Calculated properties

Within a fit to the RPA's screening (on r²SCAN's bands), GaAl2P3 (Cc) is found to have a range-separation parameter of the model dielectric function of 1.22 Å⁻¹.
Within a fit to the RPA's screening (on r²SCAN's bands), monoclinic PbSiF₆ (lead hexafluorosilicate) (#15) is found to have a range-separation parameter of the model dielectric function of 1.41 Å⁻¹.
Within a fit to the RPA's screening (on r²SCAN's bands), Y4Zr3O12 (P-1) is found to have a range-separation parameter of the model dielectric function of 1.42 Å⁻¹.